BaNi$_3$Li$_2$ in P6/mmm by PBEsol+DMFT -> Sommerfeld coefficient 10.386 mJ/(mol K²)
δ′-dititanium nitride (Ti2N), (101) slab, 3.7 Å thick film by PBEsol+DMFT -> Sommerfeld coefficient 20.607 mJ/(mol K²)
Y$_2$Cu$_2$O$_5$ in C2/m by PBEsol+DMFT -> Sommerfeld coefficient 32.148 mJ/(mol K²)
CuAl2-type iron digermanide (FeGe2), +3% [100] uniaxial strain by PBEsol+DMFT -> Sommerfeld coefficient 35.43 mJ/(mol K²)
Co$_2$Pt$_3$ in I4/mmm by PBEsol+DMFT -> Sommerfeld coefficient 84.40 mJ/(mol K²)
Ti$_3$ZnN$_2$ in P6$_3$/mmc by PBEsol+DMFT -> Sommerfeld coefficient 6.420 mJ/(mol K²)
Hf$_2$Mn$_3$Fe in P6$_3$/mmc by PBEsol+DMFT -> Sommerfeld coefficient 88.26 mJ/(mol K²)
Ca2Ti2As2OCl2 in I4/mmm by PBEsol+DMFT -> Sommerfeld coefficient 14.724 mJ/(mol K²)